PBEsol+DMFT gives Zr5Sc3Fe2Co6 (space group C2) a Sommerfeld coefficient of 72.88 mJ/(mol K²).
PBEsol+DMFT predicts that CoRuNiAl (space group P4/nmm) (1/1 SL) has a Sommerfeld coefficient of 22.292 mJ/(mol K²).
PBEsol+DMFT gives Ni5PtAl2 (space group I4/mmm) a Sommerfeld coefficient of 37.896 mJ/(mol K²).
PBEsol+DMFT gives L12 NbCo3 a Sommerfeld coefficient of 12.476 mJ/(mol K²).